First-principles data

Q: What does r²SCAN give for Hf5Bi4 (I4/m, no. 87) (under biaxial strain of +0.8% in the (001) plane)?
A: The average DOS within approximately ±0.2 eV of the Fermi level is 0.891 states/eV per atom, the energy difference ΔE with respect to the unstrained lattice is 0.761 meV per atom and the direction-averaged in-plane stress σip (positive for tension) is 0.746 GPa.

Q: What does rev-vdW-DF2 give for Bi2SnTe4 (R-3m, no. 166) (remark: without spin-orbit coupling)?
A: The calculated electronic band gap is 0.33 eV.

Task: estimate the HSE12 result for ScLaSe3 (P2_1/m, no. 11).
Answer: calculated smallest direct gap 1.796 eV

Q: What does r²SCAN give for Na2CdGe2S6 (Cc, no. 9) (remark: signs depend on the cell's orientation)?
A: The NLO coefficient d12 is -4.62 pm/V, the NLO coefficient d31 is 4.18 pm/V, the NLO coefficient d13 is 3.44 pm/V, the NLO coefficient d33 is -3.33 pm/V, the NLO coefficient d11 is -2.23 pm/V and the NLO coefficient d32 is 0.17 pm/V.

Task: estimate the r2SCAN+rVV10 result for RbAgThS3 (Cmcm, no. 63).
Answer: m*_DOS (electrons) 1.6 m0, effective density of states in the conduction band at 300 K 4.9e+19 cm^-3, splitting between the lowest and second-lowest conduction bands 0.00 eV, effective hole mass 1.8 m0, mh* (DOS) 3.5 m0 and NV (300 K) 1.6e+20 cm^-3

Task: estimate the r2SCAN+rVV10 result for AuIrTe2 (R-3m, no. 166).
Answer: ΔHf -0.13 eV per atom

Task: estimate the r2SCAN+rVV10 result for Sr2BiAs2 (P4/mbm).
Answer: absorption cross section per unit volume of a small sphere in water from 400 to 700 nm 18 μm²/μm³ and absorption cross section per unit volume of a small sphere in water from 700 to 1350 nm 11 μm²/μm³

Q: What does HSE06+D3 give for C7H8N4Te (P2_1, no. 4) (at 3 gigapascals)?
A: The volumetric mass density is 2.492 g/cm^3, the average nearest-neighbor distance is 1.205 Å, the shortest H–neighbor distance in the first coordination shell is 1.026 Å, the maximum distance from H to its first-shell neighbors is 1.090 Å and the relative volume change is -17.90 %.

Task: estimate the r²SCAN result for ZnIn8Bi2 (Immm) (remark: metallic, and in good metals electrons carry most of the heat).
Answer: Pugh ratio (K/G) 4.56, speed of sound (longitudinal) 2.56 km/s, vt 1.05 km/s, Debye velocity 1.19 km/s, characteristic Debye temperature Θ 118 K and minimum lattice thermal conductivity κ_min 0.29 W/(m K)

Task: estimate the r2SCAN + spin-orbit coupling result for holes in InTa(PO4)2 (C2/m, no. 12).
Answer: 300 K Seebeck coefficient when doped to 1e+18 carriers per cubic centimeter 732 μV K⁻¹, 300 K Seebeck coefficient when doped to 1e+19 carriers per cubic centimeter 534 μV K⁻¹, 300 K Seebeck coefficient when doped to 1e+20 carriers per cubic centimeter 337 μV K⁻¹ and 300 K Seebeck coefficient when doped to 1e+21 carriers per cubic centimeter 150 μV K⁻¹

Q: What does r2SCAN+U give for NaNpP2O7 (C2, no. 5)?
A: The average Bader volume per Na atom is 9.6 Å³, the average Bader volume per Np atom is 19.8 Å³, the average Bader volume per P atom is 2.8 Å³ and the average Bader volume per O atom is 17.0 Å³.

Task: estimate the r2SCAN+U+rVV10 result for CsNaFe2I8 (P-3, no. 147).
Answer: Pugh ratio (K/G) 1.95, speed of sound (longitudinal) 2.17 km/s, vt 1.20 km/s, Debye velocity 1.33 km/s, characteristic Debye temperature Θ 115 K and minimum lattice thermal conductivity κ_min 0.21 W/(m K)